DFT results

Formula	Space group	Method	Remark	Total spin moment per formula unit [μB]
Zr5Ga2Ge	I4/mcm, No. 140	r2SCAN	-	3.6
Gd2O2Se	P-3m1, No. 164	PBE	other calculations of this phase find no net moment	14.0
Cr2InTaO6	R3, No. 146	r2SCAN	another spin order may be lower	2.00
ZrTi2Al	Amm2, No. 38	r2SCAN	-	0.00